Simulation summary

formula & symmetry & method & theoretical band gap [eV] \\
\hline
Sr6Sn2O & P21/c & hybrid DFT (HSE06) & 0.5 \\